We ran DFT-r2SCAN on tetragonal Al$_{2}$CTe (I$\bar{4}$2d) and found that its vibrational entropy (50 K) is 6.4 J/(mol K), its vibrational entropy (100 K) is 23.6 J/(mol K), its vibrational entropy (200 K) is 58.8 J/(mol K), its vibrational entropy (298 K) is 87.6 J/(mol K), its vibrational entropy (600 K) is 148.4 J/(mol K) and its vibrational entropy (1000 K) is 197.2 J/(mol K).
When monoclinic Pd$_{7}$Se$_{2}$ (P2$_{1}$/c) is calculated with DFT-r2SCAN, the isochoric heat capacity (50 K) is 98.1 J/(mol K), the isochoric heat capacity (100 K) is 171.0 J/(mol K), the isochoric heat capacity (200 K) is 208.8 J/(mol K), the isochoric heat capacity (298 K) is 216.9 J/(mol K), the isochoric heat capacity (600 K) is 222.3 J/(mol K) and the isochoric heat capacity (1000 K) is 224.1 J/(mol K).